Formula  Symmetry  System  Theory  Remark  Result
FeCoRh4Ga2  P4/mmm  -  DFT (r2SCAN)  -  site moments (Fe) 3.39 μB; site moments (Co) 2.04 μB; site moments (Rh) 0.50 μB
amorphous Hf16.67O66.67Si16.67  -  titanium substituting for silicon (Ti_Si), mean of the individual site values  hybrid DFT (HSE06)  this method missed its lab check; a learned potential made the glass; only 3 of 6 sites gave a value  vertical level above valence band (charge +1 to 0) 2.52 eV; vertical level below conduction band (charge +1 to 0) 3.38 eV
CeYZn2As2O2  P4mm, tetragonal  -  DFT (r2SCAN)  -  electrons per atom (filled shells, O 2p) 4.8
niobium gallium carbide MAX phase  -  uniaxial strain ∥ [0001]: +1%  r2SCAN+SOC  -  volume 14.5 Å³ per atom
antimonselite (antimony selenide)  -  germanium substituting for antimony (Ge_Sb), multiplicity 4, Wyckoff letter c, fractional position 0.36, 0.25, 0.96  DD-RSH-CAM  -  transition level above valence band (+1/-1) 0.56 eV; transition level below conduction band (+1/-1) 0.83 eV
SiHSeF  Pm, monoclinic  gap: HSE06  the Bethe-Salpeter equation (on r2SCAN's bands, from HSE06's gap)  -  photon energy of the first bright exciton (counted from HSE06's gap) 3.67 eV
Sr2Mn2P2N  C2/m, monoclinic  -  DFT (r2SCAN)  -  elastic constant (C11) 143 GPa; elastic constant (C12) 23.3 GPa; elastic constant (C13) 28.1 GPa; elastic constant (C22) 129 GPa; elastic constant (C23) 47.5 GPa; elastic constant (C33) 106 GPa
La2Ru2Zn3  C2/m, monoclinic  -  DFT (r2SCAN)  -  reflectance (450 nm) 52 %; reflectance (550 nm) 50 %; reflectance (633 nm) 52 %; reflectance (650 nm) 52 %
Cd4S3Te  Cm  -  hybrid DFT (HSE06)  -  volume 27.7 Å³ per atom
BaNdAuSe2S  Cmcm, orthorhombic  -  hybrid DFT (HSE06)  4f levels left out  calculated least direct gap 2.20 eV; calculated band gap with spin-orbit coupling 1.86 eV; calculated least direct gap with spin-orbit coupling 2.16 eV
MoSe2 (0001)/InF3 (01-12) heterojunction  -  -  r2SCAN+rVV10 with HSE06 band edges  -  valence offset (film less substrate) 4.94 eV; conduction offset (film less substrate) -0.0945 eV
NaLuMg2Cd4Te8  P-3m1, trigonal  -  r2SCAN+rVV10  -  volume 33.3 Å³ per atom
Ce2O2Cl5  Cmmm, orthorhombic  -1.5% isotropic strain within the (010) plane  DFT (PBEsol)  doubtful  density of states within about 0.2 eV of the Fermi level 0.629 states/eV per atom
V3B4  Immm  -  time-dependent r2SCAN  -  main peak of electron energy loss by TDDFT 24.9 eV
Mo4Rh3Ni3  P3m1, trigonal  -  MACE-MPA-0 (machine-learned potential)  -  energy of formation 0.10 eV per atom
CdLa2MnO6  R-3, rhombohedral  -  DFT (PBEsol)  -  volume 12.7 Å³ per atom